When Mg4OSe3 in R3m, no. 160 is calculated with DFT-PBEsol, the unit cell volume (hexagonal axes) is 534.9 Å³ and the number of formula units Z is 3.

We ran DFT-PBE on O3SnZn2 in Cm, no. 8 and found that its volume of the unit cell (24 atoms) is 350.4 Å³.